{"formula": "K2AgBi", "sg": "Cmcm", "xc": "r²SCAN+SOC", "remark": "The undoped crystal's own electrons and holes change the coefficient by 10 μV/K or more up to 10¹⁸ per cm³ at 900 K, and the second set's often at heavier doping and lower temperature too. Those values hang on the gap, and on giving electrons and holes the same relaxation time. r2SCAN usually makes a gap too narrow. HSE06 gives these bands a gap of 1.12 eV", "intrinsic electrical conductivity divided by the relaxation time at 600 K [×10¹⁸ per Ω m s]": 0.00033, "intrinsic electrical conductivity divided by the relaxation time at 900 K [×10¹⁸ per Ω m s]": 0.017}
{"formula": "In2GaAs3", "sg": "I-4m2", "xc": "HSE06+SOC", "intrinsic electrical conductivity divided by the relaxation time at 600 K [×10¹⁸ per Ω m s]": 0.021, "intrinsic electrical conductivity divided by the relaxation time at 900 K [×10¹⁸ per Ω m s]": 0.19}